With r2SCAN, we obtain for HfZr14Nb (space group Amm2) a states at the Fermi level per eV per atom of its element (Hf 5d) of 0.77, a states at the Fermi level per eV per atom of its element (Zr 4d) of 0.89 and a states at the Fermi level per eV per atom of its element (Nb 4d) of 1.31.
With DD-RSH-CAM, we obtain for Hf replacing Ga (HfGa) in beta-Ga2O3 (space group C2/m) (atomic position 4i: 0.34, 0, 0.19) (remark: further charges may be stable) a transition level above valence band (+1/0) of 5.70 eV and a transition level below conduction band (+1/0) of 0.03 eV.
Calculations on Cl replacing O (ClO) in CaGeO3 (space group P-1) (atomic position 2i: 0.09, 0.1, 0.1) with HSE06 yield a transition level above valence band (+1/-1) of 3.69 eV and a transition level below conduction band (+1/-1) of 1.53 eV.
Calculations on Li2NpCl6 (space group P42/mnm) with r2SCAN yield a distance to the next valence band of its spin of 0.00 eV.
Calculations on MgPt7As2 (space group I4/mmm) with r2SCAN yield a quadrupole coupling size (As) of 8.22 MHz and a highest NQR line (As) of 4.11 MHz.
With r2SCAN, we obtain for BaGa2Sn (space group Pnma) an energy of formation of -0.51 eV/atom.
With evGW@r²SCAN, we obtain for SnGeS3 (space group R-3) a calculated band gap of 1.01 eV. Measurements on SnGeS3 (monoclinic) find a band gap of 2.23 eV.
With r2SCAN, we obtain for Cs2Nb4O11 (space group Imma) a hole mass (along a) of 3.4 m_e and a hole mass (along c) of 30 m_e.
Calculations on RbNa2TlI4 (space group P2/m) with r²SCAN+rVV10 yield an energy above hull of 19 meV/atom, a cohesive energy of 2.73 eV/atom, a density of 4.53 g/cm³ and a formation energy with spin-orbit coupling of -1.293 eV/atom.
With r2SCAN, we obtain for Heusler-type Mn3Si an energy of formation of -0.20 eV/atom. When it is measured, the formation enthalpy is -137 kJ/mol (298 K).
Calculations on Ca4N2HCl (space group R-3m) with HSE06 yield a bulk modulus of 58 GPa.
Calculations on Ba3Sr3Te2Se4 (space group C2) with r2SCAN yield a lowest optical phonon at the zone centre (negative if imaginary) of 59.03 cm⁻¹, a mean electronic relative permittivity of 4.953 and a long-wavelength refractive index (mean over directions) of 2.225.
With r2SCAN, we obtain for LaGaOS2 (space group Pca2_1) an electron mass (along c) of 1.4 m_e, an electron mass (along a) of 1.5 m_e and an electron mass (along b) of 4.0 m_e.
Calculations on Tl2AgAlF6 (space group Fm-3m) with HSE06 yield a calculated least direct gap of 4.91 eV, a calculated band gap with spin-orbit coupling of 4.69 eV and a calculated least direct gap with spin-orbit coupling of 4.69 eV.
With r²SCAN+rVV10, we obtain for Li2PuAt6 (space group P-31m) an energy above hull of 18 meV/atom, a density of 7.28 g/cm³ and a formation energy with spin-orbit coupling of -0.922 eV/atom.
Calculations on SrAg2SiSe4 (space group I222) with r²SCAN+rVV10 yield a field gradient Vzz (Si) of 0.74 ×10²¹ V/m², a field gradient's asymmetry (Si) of 0.08, a field gradient Vzz (Se) of 23.0 ×10²¹ V/m² and a field gradient's asymmetry (Se) of 0.68.
Calculations on NiPd5Al6 (space group Immm) with r2SCAN yield an elastic constant (C44) of 94.9 GPa, an elastic constant (C55) of 34.1 GPa and an elastic constant (C66) of 94.8 GPa.
Calculations on BaZnSb2 (space group P4/nmm) ((001) biaxial strain, ε = +1.6%) with rev-vdW-DF2 yield an energy relative to the unstrained cell of 3.938 meV/atom and a mean in-plane stress, positive in tension of 1.196 GPa.
Calculations on CrAuSe4 (space group P2/m) with r2SCAN yield a calculated gap between filled and empty levels of 0.175 eV.
Calculations on Ni3IrTe8 (space group C2/m) with r²SCAN+rVV10 yield an elastic constant (C11) of 51.4 GPa, an elastic constant (C12) of 26.7 GPa, an elastic constant (C13) of 28.6 GPa, an elastic constant (C22) of 143 GPa, an elastic constant (C23) of 47.7 GPa and an elastic constant (C33) of 143 GPa.
Calculations on C13H10BrN3O (space group P-1) with r²SCAN+rVV10 shifted to the HSE06 gap yield a refractive index at 589 nm (at 11° from a) of 1.66, a refractive index at 589 nm (at 30° from c) of 1.84 and a refractive index at 589 nm (at 15° from b) of 2.14.
Calculations on LiCmCl4 (space group I4_1/a) with r2SCAN yield a site moments (Cm) of 6.75 μB.
With HSE06, we obtain for ScSbS3 (space group R3m) a calculated band gap of 1.69 eV.
Calculations on amorphous As14Sb22Se64 with r²SCAN+rVV10 (remark: a learned potential made the glass; this method failed its lab check; its conductivities tend to be low) yield a Allen-Feldman thermal conductivity at 300 K of 0.156 W/(m K) and a thermal diffusivity at 300 K of 0.116 mm²/s.